First-principles data

Task: estimate the r2SCAN+rVV10 result for Pr2Pt2O7 (space group Fd-3m).
Answer: shear modulus of elasticity 85 GPa and elastic modulus (E) 223 GPa

Q: What does DFT-r2SCAN give for LaCe<sub>2</sub>YS<sub>4</sub> (space group P2/m, no. 10)?
A: The net magnetic moment μ is 0.0 μB per atom.

Q: What does DFT-r2SCAN give for TlCd<sub>2</sub>O<sub>2</sub>(BO<sub>3</sub>) (space group C2/m, no. 12)?
A: The incompressibility is 133 GPa.

Q: What does DFT-HSE06 give for ZrTa<sub>3</sub>B<sub>4</sub> (space group Pmm2, no. 25)?
A: The calculated bandgap is 0.0 eV.

Task: estimate the r2SCAN+U+rVV10 result for Ca2MnCl6 (space group Pnnm).
Answer: net magnetic moment μ 0.6 μB per atom

Q: What does r2SCAN+rVV10 give for CuAu<sub>5</sub>Se<sub>3</sub> (space group C2/m, no. 12)?
A: The net magnetic moment μ is 0.0 μB per atom.

Q: What does r2SCAN+rVV10 give for Tb(HSeO3)(SeO3)·2H2O (space group P212121)?
A: The electron effective mass m<sub>e</sub>* along the b direction is 4.8 m_e, the m<sub>e</sub>* along a is 5.9 m_e and the electron effective mass along [001] is 6.4 m_e.

Q: What does r2SCAN+U give for Ba<sub>3</sub>VO<sub>5</sub> (space group I4/mcm, no. 140)?
A: The electron DOS effective mass is 7.3 m_e, the electron effective density of states (Nc) at 300 K is 4.9e+20 cm^-3, the CB1–CB2 separation within the CBM spin channel is 0.37 eV, the effective mass of a hole (m*<sub>h</sub>) is 47 m_e, the hole DOS effective mass is 18 m_e and the effective density of states for holes at T = 300 K is 1.9e+21 cm^-3.

Task: estimate the DFT-r2SCAN result for Y<sub>4</sub>PtAl<sub>3</sub> (space group Pmm2, no. 25).
Answer: volume 24 Å^3/atom

Q: What does r2SCAN+U give for Ba2CeYO5 (space group Cmc21)?
A: The volume is 18 Å^3/atom.

Q: What does DFT-r2SCAN give for Sc<sub>4</sub>CoPd<sub>2</sub> (space group R-3m, no. 166)?
A: The Sc 3d partial density of states at the Fermi level per eV per Sc atom is 0.46, the Co 3d partial density of states at the Fermi level per eV per Co atom is 0.19 and the Pd 4d partial density of states at the Fermi level per eV per Pd atom is 0.098.

Q: What does r2SCAN + spin-orbit coupling give for C12H14N2O2S4 (space group P21/c)?
A: The hole-band spin splitting is 0.00 meV, the valence-band linear Rashba/Dresselhaus spin-splitting coefficient is 0.00 eV Å, the energy separation of the spin-split conduction bands is 0.00 meV and the conduction-band spin-splitting constant α is 0.00 eV Å.

Q: What does DFT-r2SCAN give for the (111) facet of Y<sub>2</sub>Pd (space group Fd-3m, no. 227)?
A: The E<sub>surf</sub> is 1.1 J m⁻².

Task: estimate the DFT-r2SCAN result for Co2N (space group Cmmm).
Answer: Drude plasma energy ħΩ_p 0.93 eV, Fermi velocity v<sub>F</sub> (rms) 1.17 ×10⁵ m/s, ρλ 75.2 ×10⁻¹⁶ Ω m², lowest free-carrier plasma energy 0.80 eV, maximum Drude plasma frequency 1.03 eV and resistivity × MFP along the best axis 65.0 ×10⁻¹⁶ Ω m²

Task: estimate the TPSSh result for a neutral vacant vanadium site (Va<sub>V</sub>) in Ta<sub>2</sub>VO<sub>6</sub> (space group C2/m, no. 12) (36-atom supercell) (remark: doubtful).
Answer: calculated maximum gap around the Fermi energy 1.788 eV

Task: estimate the DFT-r2SCAN result for TiNiIrSn (space group I-4m2, no. 119) (cell parameters taken from TiIrRhSn).
Answer: maximum atom-resolved spin moment 0.612 Bohr magnetons

Q: What does r2SCAN+rVV10 give for C<sub>3</sub>H<sub>6</sub>N<sub>8</sub> (space group P-1, no. 2)?
A: The conduction-band effective mass is 11.00 m_e.

Q: What does DFT-PBEsol give for ScTa3Nb4 (space group P4/mmm) (remark: without LO-TO splitting)?
A: The top zone-centre optical mode is 222 cm⁻¹.

Q: What does r2SCAN+rVV10 give for C<sub>8</sub>H<sub>16</sub>N<sub>4</sub>S<sub>2</sub> (space group C2/c, no. 15)?
A: The electron effective mass at 3° from the c axis is 4.9 m_e, the electron effective mass m<sub>e</sub>* along the b direction is 14 m_e and the m<sub>n</sub>* at 3° to the bc-plane normal is 23 m_e.

Q: What does r2SCAN+rVV10 give for triclinic C14H11ErN2O11 (space group P-1)?
A: The conduction-band effective mass is 5.50 m_e.

Task: estimate the r2SCAN-L result for CrB-type zirconium monosilicide.
Answer: D(E) averaged from about 0.2 eV below to about 0.2 eV above E<sub>F</sub> 0.271 states/eV per atom and mean Fermi speed 4.762 10⁵ m/s

Task: estimate the SevenNet-l3i5 (machine-learned potential) result for Lu<sub>2</sub>Al<sub>2</sub>GaN<sub>5</sub> (space group R-3m, no. 166).
Answer: lowest optical phonon frequency at Γ (imaginary shown as negative) 59.25 cm⁻¹

Task: estimate the MACE-MPA-0+D3(BJ) (machine-learned potential) result for HfPtSe4 (space group P-1).
Answer: volume 23 Å^3/atom

Task: estimate the DFT-r2SCAN result for a self-localized electron in β-sodium gallate (remark: no self-trapped carrier was found).
Answer: self-trapping energy 0.00 eV